Calculated properties

PET-OMAD-S (machine-learned potential) gives Na3As-type sodium antimonide (remark: without LO-TO splitting) a highest Γ-point phonon frequency of 196 1/cm.
PBE predicts that TlCuHfSe$_{3}$ [Cmcm, no. 63] has a computed E$_{gap}$ of 0.44 eV.
PBE gives YScAl$_{2}$N$_{4}$ [R$\bar{3}$m, no. 166] a reciprocal of the direction-averaged inverse hole effective mass of 0.454 m₀.
r²SCAN predicts that Ce$_{2}$In$_{4}$SnBi [I4/mmm, no. 139] has a largest local moment of 0.99 Bohr magnetons, a saturation magnetization of 0.00 T, a spin polarization ratio at the Fermi energy (absolute value) of 0.0 % and a min(E$_{non}$-FM) − E$_{FM}$ of -4 meV per magnetic atom.
r²SCAN gives ilmenite-type magnesium metagermanate a CBM effective mass of 0.36 m₀.
PBE gives nickel monophosphide (NiP) [Fm$\bar{3}$m, no. 225] a D$_{calc}$ of 4.56 g/cm^3, a signed distance to the hull of all other phases (positive above) of 270 meV atom⁻¹, an E$_{coh}$ of 4.32 eV per atom and a DOS at the Fermi level of 0.43 per eV per atom.
HSE06 predicts that HgHfSe$_{2}$ [P$\bar{3}$m1, no. 164] has a computed E$_{gap}$ of 0.74 eV.
r²SCAN+rVV10 predicts that Ra$_{2}$BiTe [C2/m, no. 12] has a D$_{calc}$ of 7.11 g/cm^3, a signed distance to the hull of all other phases (positive above) of 50 meV atom⁻¹ and an E$_{coh}$ of 3.54 eV per atom.
r²SCAN predicts that Hf$_{2}$VNiSi$_{4}$ [Pm, no. 6] has a D$_{calc}$ of 7.794 g/cm^3, a nearest-neighbor distance averaged over all atoms of 2.432 angstrom, a lattice constant a of 4.860 angstrom, a lattice constant b of 3.704 angstrom, a lattice parameter c of 6.919 angstrom and a conventional unit-cell parameter β of 97.98 deg.
r²SCAN+U (on a learned potential's structures, which DFT didn't relax again where its forces were small, with any size correction from that potential's own relaxations) gives LiCr(CO$_{3}$)$_{2}$ [R$\bar{3}$, no. 148] (ion: Li, by: vacancy, directions: 1) a migration energy for vacancy-mediated Li diffusion along the most favorable pathway of 1.98 eV.
PBEsol predicts that ZrTcSi [P$\bar{6}$2m, no. 189] has a formation energy per atom of -0.93 eV per atom.
PET-OMat-S (machine-learned potential) gives HfWC [P3m1] a formation energy per atom of -0.45 eV per atom.
HSE06 predicts that Ra$_{2}$LaReO$_{6}$ [Fm$\bar{3}$m, no. 225] has a computed minimum direct band gap of 1.20 eV, a D$_{calc}$ of 8.92 g/cm^3 and a signed distance to the hull of all other phases (positive above) of -11 meV atom⁻¹.
r²SCAN gives O3-sodium cobalt oxide (spin polarization neglected) a D$_{calc}$ of 5.10 g/cm^3 and an E$_{coh}$ of 4.46 eV per atom.
PBE0@PBE predicts that distrontium germanide (Sr$_{2}$Ge) [Pnma, no. 62] has a computed E$_{gap}$ of 1.40 eV.
LDA predicts that magnesium antimonide (Mg$_{3}$Sb$_{2}$) [P$\bar{3}$m1, no. 164] has a softest optical mode frequency at q = 0 (negative if unstable) of 75.02 1/cm.
LDA predicts that NaCl-type lanthanum antimonide (remark: doubtful) has a density of states N(E) averaged over approximately E$_{F}$ ± 0.2 eV of 0.151 states/eV per atom.
In the lab, BeAl2O4 (chrysoberyl, Pnma) shows a shear modulus of 160 GPa (single crystal, 298 K, isotropic average). In the lab, BeAl2O4 (Pnma) shows a Young's modulus of 446 GPa. r²SCAN predicts that beryllium aluminate (BeAl$_{2}$O$_{4}$) [P$\bar{3}$m1, no. 164] has an elastic shear modulus of 151.7 GPa and an elastic modulus (E) of 372 GPa.
MACE-MPA-0 (machine-learned potential) gives Cd$_{2}$Hg$_{3}$Se$_{2}$Te$_{3}$ [Imm2, no. 44] a softest optical mode frequency at q = 0 (negative if unstable) of 21.76 1/cm.
r²SCAN+D3 gives MgF$_{2}$·5H$_{2}$O [Pbcn, no. 60] a D$_{calc}$ of 1.72 g/cm^3.
r²SCAN predicts that In$_{3}$Pb [R$\bar{3}$m, no. 166] has a magnetization M of 0.00 μB/atom.
PET-OMat-S (machine-learned potential) gives InBN$_{2}$ [P$\bar{4}$m2, no. 115] (-3% isotropic strain within the (001) plane) (remark: doubtful) a directionally averaged lattice thermal conductivity κ$_{L}$ at 300 K of 46.30 W m-1 K-1, a 300 K lattice thermal conductivity (LTC) transverse to the c axis of 52.18 W m-1 K-1, a lattice thermal conductivity parallel to c (300 K) of 34.53 W m-1 K-1 and a lattice thermal conductivity (κ$_{xx}$ + κ$_{yy}$ + κ$_{zz}$)/3 at 300 K with one isotope per element of 46.79 W m-1 K-1.
r²SCAN predicts that Hf$_{2}$Cr$_{3}$Re [P6$_{3}$/mmc, no. 194] has a D$_{calc}$ of 12.53 g/cm^3, an E$_{coh}$ of 5.21 eV per atom and a DOS at the Fermi level of 0.524 per eV per atom.
r²SCAN predicts that Na$_{5}$Ba$_{2}$MnSi$_{2}$ [Amm2, no. 38] has a magnetization M of 0.00 μB/atom.